DFT results

According to GGA-PBEsol, Al₂NP (No. 160) (remark: without LO-TO splitting) has a top optical phonon of 640 cm⁻¹. At the r²SCAN level, Zr₂Al (No. 140) shows a mean Bader charge (Zr) of 0.69 e and a mean Bader charge (Al) of -1.37 e. At the r²SCAN level, Ba(OCN)I (No. 62) shows a mean Bader basin volume (Ba) of 26.7 Å³, a mean Bader basin volume (C) of 6.1 Å³, a mean Bader basin volume (O) of 17.0 Å³, a mean Bader basin volume (N) of 19.7 Å³ and a mean Bader basin volume (I) of 49.8 Å³. At the r²SCAN level, Rb₂Na₂Mg₃CdBi₄ (No. 42) shows an elastic Debye temperature of 143.5 K.